{"formula": "HfPd7Ge2", "sg": "I4/mmm", "xc": "r2SCAN meta-GGA", "remark": "metallic, and in good metals electrons carry most of the heat", "B/G ratio": 2.74, "longitudinal elastic wave velocity (vl) [km s⁻¹]": 4.78, "transverse elastic wave velocity vt [km s⁻¹]": 2.37, "mean sound velocity vm [km s⁻¹]": 2.66, "T_Debye [K]": 313, "minimum lattice contribution to the thermal conductivity [W/(m K)]": 0.83}
{"formula": "Hf3SbS8", "sg": "R-3m", "xc": "r2SCAN+rVV10", "remark": "metallic, and in good metals electrons carry most of the heat", "B/G ratio": 1.72, "longitudinal elastic wave velocity (vl) [km s⁻¹]": 3.46, "transverse elastic wave velocity vt [km s⁻¹]": 1.98, "mean sound velocity vm [km s⁻¹]": 2.20, "T_Debye [K]": 230, "minimum lattice contribution to the thermal conductivity [W/(m K)]": 0.51}
{"formula": "VRhGe", "sg": "Pnma", "xc": "r2SCAN meta-GGA", "remark": "metallic, and in good metals electrons carry most of the heat", "B/G ratio": 2.14, "longitudinal elastic wave velocity (vl) [km s⁻¹]": 5.63, "transverse elastic wave velocity vt [km s⁻¹]": 3.02, "mean sound velocity vm [km s⁻¹]": 3.38, "T_Debye [K]": 411, "minimum lattice contribution to the thermal conductivity [W/(m K)]": 1.1}
{"formula": "Ba6Te2Se3S", "sg": "C2/m", "xc": "r2SCAN+rVV10", "B/G ratio": 1.73, "longitudinal elastic wave velocity (vl) [km s⁻¹]": 3.69, "transverse elastic wave velocity vt [km s⁻¹]": 2.11, "mean sound velocity vm [km s⁻¹]": 2.34, "T_Debye [K]": 208, "minimum lattice contribution to the thermal conductivity [W/(m K)]": 0.39}
{"formula": "Ca-Y-Ni compound Ca2YNi9", "sg": "R-3m", "xc": "r2SCAN meta-GGA", "remark": "metallic, and in good metals electrons carry most of the heat", "B/G ratio": 2.19, "longitudinal elastic wave velocity (vl) [km s⁻¹]": 5.43, "transverse elastic wave velocity vt [km s⁻¹]": 2.89, "mean sound velocity vm [km s⁻¹]": 3.23, "T_Debye [K]": 398, "minimum lattice contribution to the thermal conductivity [W/(m K)]": 1.1}
{"formula": "LaSb3S6", "sg": "P21/m", "xc": "r2SCAN+rVV10", "B/G ratio": 1.85, "longitudinal elastic wave velocity (vl) [km s⁻¹]": 3.55, "transverse elastic wave velocity vt [km s⁻¹]": 1.99, "mean sound velocity vm [km s⁻¹]": 2.21, "T_Debye [K]": 224, "minimum lattice contribution to the thermal conductivity [W/(m K)]": 0.48}
{"formula": "palladium aluminum germanide Pd8Al2Ge", "sg": "C2/m", "xc": "r2SCAN meta-GGA", "remark": "metallic, and in good metals electrons carry most of the heat", "B/G ratio": 6.19, "longitudinal elastic wave velocity (vl) [km s⁻¹]": 3.87, "transverse elastic wave velocity vt [km s⁻¹]": 1.41, "mean sound velocity vm [km s⁻¹]": 1.60, "T_Debye [K]": 194, "minimum lattice contribution to the thermal conductivity [W/(m K)]": 0.62}
{"formula": "CaCo(SeO4)2", "sg": "R-3", "xc": "r2SCAN+U", "B/G ratio": 2.22, "longitudinal elastic wave velocity (vl) [km s⁻¹]": 4.94, "transverse elastic wave velocity vt [km s⁻¹]": 2.62, "mean sound velocity vm [km s⁻¹]": 2.93, "T_Debye [K]": 379, "minimum lattice contribution to the thermal conductivity [W/(m K)]": 1.1}
{"formula": "gadolinium hafnium oxide Gd4Hf3O12", "sg": "P-1", "xc": "r2SCAN meta-GGA", "B/G ratio": 2.12, "longitudinal elastic wave velocity (vl) [km s⁻¹]": 5.64, "transverse elastic wave velocity vt [km s⁻¹]": 3.04, "mean sound velocity vm [km s⁻¹]": 3.39, "T_Debye [K]": 424, "minimum lattice contribution to the thermal conductivity [W/(m K)]": 1.1}
{"formula": "Hf-Au-Bi compound Hf6AuBi2", "sg": "P-62m", "xc": "r2SCAN meta-GGA", "remark": "metallic, and in good metals electrons carry most of the heat", "B/G ratio": 2.23, "longitudinal elastic wave velocity (vl) [km s⁻¹]": 3.74, "transverse elastic wave velocity vt [km s⁻¹]": 1.98, "mean sound velocity vm [km s⁻¹]": 2.21, "T_Debye [K]": 234, "minimum lattice contribution to the thermal conductivity [W/(m K)]": 0.54}
{"formula": "Sr2BiGeS5", "sg": "Cmc21", "xc": "r2SCAN+rVV10", "remark": "metallic, and in good metals electrons carry most of the heat", "B/G ratio": 1.90, "longitudinal elastic wave velocity (vl) [km s⁻¹]": 4.20, "transverse elastic wave velocity vt [km s⁻¹]": 2.34, "mean sound velocity vm [km s⁻¹]": 2.60, "T_Debye [K]": 266, "minimum lattice contribution to the thermal conductivity [W/(m K)]": 0.58}
{"formula": "tantalum cobalt aluminum nitride Ta3CoAl2N", "sg": "Fd-3m", "xc": "r2SCAN meta-GGA", "remark": "metallic, and in good metals electrons carry most of the heat", "B/G ratio": 1.46, "longitudinal elastic wave velocity (vl) [km s⁻¹]": 6.08, "transverse elastic wave velocity vt [km s⁻¹]": 3.64, "mean sound velocity vm [km s⁻¹]": 4.03, "T_Debye [K]": 504, "minimum lattice contribution to the thermal conductivity [W/(m K)]": 1.3}
{"formula": "Mg9Si5", "sg": "R32", "xc": "r2SCAN meta-GGA", "B/G ratio": 1.49, "longitudinal elastic wave velocity (vl) [km s⁻¹]": 7.27, "transverse elastic wave velocity vt [km s⁻¹]": 4.32, "mean sound velocity vm [km s⁻¹]": 4.79, "T_Debye [K]": 530, "minimum lattice contribution to the thermal conductivity [W/(m K)]": 1.2}
{"formula": "FeGa2(PO4)3", "sg": "C2", "xc": "r2SCAN+U", "B/G ratio": 1.44, "longitudinal elastic wave velocity (vl) [km s⁻¹]": 4.52, "transverse elastic wave velocity vt [km s⁻¹]": 2.71, "mean sound velocity vm [km s⁻¹]": 3.00, "T_Debye [K]": 378, "minimum lattice contribution to the thermal conductivity [W/(m K)]": 0.99}
{"formula": "Y3MgRhIr2In2", "sg": "Amm2", "xc": "r2SCAN meta-GGA", "remark": "metallic, and in good metals electrons carry most of the heat", "B/G ratio": 3.08, "longitudinal elastic wave velocity (vl) [km s⁻¹]": 4.16, "transverse elastic wave velocity vt [km s⁻¹]": 1.98, "mean sound velocity vm [km s⁻¹]": 2.22, "T_Debye [K]": 240, "minimum lattice contribution to the thermal conductivity [W/(m K)]": 0.59}
{"formula": "Nd3MnAlS7", "sg": "P63", "xc": "r2SCAN meta-GGA", "B/G ratio": 1.93, "longitudinal elastic wave velocity (vl) [km s⁻¹]": 4.77, "transverse elastic wave velocity vt [km s⁻¹]": 2.64, "mean sound velocity vm [km s⁻¹]": 2.94, "T_Debye [K]": 312, "minimum lattice contribution to the thermal conductivity [W/(m K)]": 0.71}
{"formula": "Mo-Rh-Zn compound MoRh3Zn2", "sg": "P4/mmm", "xc": "r2SCAN meta-GGA", "remark": "metallic, and in good metals electrons carry most of the heat", "B/G ratio": 2.34, "longitudinal elastic wave velocity (vl) [km s⁻¹]": 5.68, "transverse elastic wave velocity vt [km s⁻¹]": 2.96, "mean sound velocity vm [km s⁻¹]": 3.32, "T_Debye [K]": 412, "minimum lattice contribution to the thermal conductivity [W/(m K)]": 1.1}
{"formula": "Ti-Nb-Fe compound TiNbFe4", "sg": "F-43m", "xc": "r2SCAN meta-GGA", "remark": "metallic, and in good metals electrons carry most of the heat", "B/G ratio": 1.69, "longitudinal elastic wave velocity (vl) [km s⁻¹]": 6.14, "transverse elastic wave velocity vt [km s⁻¹]": 3.53, "mean sound velocity vm [km s⁻¹]": 3.92, "T_Debye [K]": 491, "minimum lattice contribution to the thermal conductivity [W/(m K)]": 1.3}
{"formula": "Ni-Au-Zn compound NiAu4Zn2", "sg": "I4/mmm", "xc": "r2SCAN meta-GGA", "remark": "metallic, and in good metals electrons carry most of the heat", "B/G ratio": 3.06, "longitudinal elastic wave velocity (vl) [km s⁻¹]": 3.75, "transverse elastic wave velocity vt [km s⁻¹]": 1.79, "mean sound velocity vm [km s⁻¹]": 2.01, "T_Debye [K]": 236, "minimum lattice contribution to the thermal conductivity [W/(m K)]": 0.63}
{"formula": "Co-Ni compound Co5Ni", "sg": "C2/m", "xc": "r2SCAN meta-GGA", "remark": "metallic, and in good metals electrons carry most of the heat", "B/G ratio": 2.12, "longitudinal elastic wave velocity (vl) [km s⁻¹]": 6.11, "transverse elastic wave velocity vt [km s⁻¹]": 3.29, "mean sound velocity vm [km s⁻¹]": 3.67, "T_Debye [K]": 496, "minimum lattice contribution to the thermal conductivity [W/(m K)]": 1.5}
{"formula": "Sr-Au-Ga compound Sr2Au6Ga3", "sg": "R-3c", "xc": "r2SCAN meta-GGA", "remark": "metallic, and in good metals electrons carry most of the heat", "B/G ratio": 3.33, "longitudinal elastic wave velocity (vl) [km s⁻¹]": 3.31, "transverse elastic wave velocity vt [km s⁻¹]": 1.53, "mean sound velocity vm [km s⁻¹]": 1.73, "T_Debye [K]": 187, "minimum lattice contribution to the thermal conductivity [W/(m K)]": 0.47}
{"formula": "C11H9N3O2S", "sg": "P21", "xc": "r2SCAN+rVV10", "B/G ratio": 1.90, "longitudinal elastic wave velocity (vl) [km s⁻¹]": 3.76, "transverse elastic wave velocity vt [km s⁻¹]": 2.09, "mean sound velocity vm [km s⁻¹]": 2.33, "T_Debye [K]": 315, "minimum lattice contribution to the thermal conductivity [W/(m K)]": 0.91}
{"formula": "Nb-Pd compound NbPd2", "sg": "I4/mmm", "xc": "r2SCAN meta-GGA", "remark": "metallic, and in good metals electrons carry most of the heat", "B/G ratio": 4.19, "longitudinal elastic wave velocity (vl) [km s⁻¹]": 5.09, "transverse elastic wave velocity vt [km s⁻¹]": 2.16, "mean sound velocity vm [km s⁻¹]": 2.45, "T_Debye [K]": 290, "minimum lattice contribution to the thermal conductivity [W/(m K)]": 0.83}
{"formula": "Y-Au-Bi compound Y3Au3Bi4", "sg": "I-43d", "xc": "r2SCAN+rVV10", "B/G ratio": 2.07, "longitudinal elastic wave velocity (vl) [km s⁻¹]": 3.47, "transverse elastic wave velocity vt [km s⁻¹]": 1.88, "mean sound velocity vm [km s⁻¹]": 2.10, "T_Debye [K]": 212, "minimum lattice contribution to the thermal conductivity [W/(m K)]": 0.46}